First-principles data

1. orthorhombic bixbyite dimanganese trioxide: PBE0 conventional cell volume (Z = 16) 833.6 Å³
2. Na2SnGeBr6 (R3): DFT (r2SCAN) (remark: doubtful: the cell's symmetry or starting geometry may have kept it from a lower structure) conventional cell volume (hexagonal axes, 30 atoms) 933.1 Å³
3. Cu1 Si1 Ta1 (I4/mmm): DFT (r2SCAN) conventional cell volume (24 atoms) 330.7 Å³
4. Cr1 O6 S1 (P4/mmm): CHGNet 0.3.0 (machine-learned potential) conventional cell volume 90.02 Å³, number of atoms in the cell 8
5. La1 Mg1 Na1 O6 Te1 (P2_1): DFT (PBEsol) conventional cell volume 242.6 Å³, number of formula units Z 2
6. Ca1 N8 Sr3 Zr4 (C2/m): HSE03+SOC conventional cell volume (32 atoms) 452.8 Å³
7. Cs2HfCl6 (Fm-3m): DFT (r2SCAN) conventional cell volume 1139 Å³, number of atoms in the cell 36
8. Be1 Mg3 S4 (R-3m): r2SCAN+D4 conventional cell volume (hexagonal axes, Z = 3) 386.4 Å³
9. Sr2SH2 (I4/mmm): N12 conventional cell volume (10 atoms) 183.1 Å³
10. Fe1 Na1 O4 V1 (Pc): r2SCAN+U conventional cell volume 170.8 Å³, number of formula units Z 2
11. B6 Co1 Sc1 V1 (Pbam): DFT (r2SCAN) conventional cell volume 297.0 Å³, number of atoms in the cell 36
12. Ag2 Cu1 Pt1 Sn2 (Immm): DFT (PBEsol) conventional cell volume (12 atoms) 219.4 Å³
13. C2 Mo2 V1 (C2/m): DFT (r2SCAN) conventional cell volume 666.6 Å³, number of atoms in the cell 60, volume per atom 11.11 Å³
14. Ba2Ru2RhAuB4 (C222): DFT (r2SCAN) conventional cell volume (Z = 2) 358.1 Å³
15. Br4 Cd2 F2 Zn1 (I4/mmm): DFT (PBEsol) conventional cell volume 528.1 Å³, number of atoms in the cell 18
16. caesium hexafluorobromate (R-3): SevenNet-l3i5 (machine-learned potential) conventional cell volume (hexagonal axes, Z = 3) 452.4 Å³, volume per atom 18.85 Å³